When SrPb(BO3)2 in R-3 is calculated with r2SCAN, the cell volume (hexagonal axes) is 379.5 Å³ and the number of atoms in the cell is 30.
When YSc2InN4 in P4/mmm is calculated with MACE-MPA-0 (machine-learned potential), the cell volume (8 atoms) is 102.4 Å³.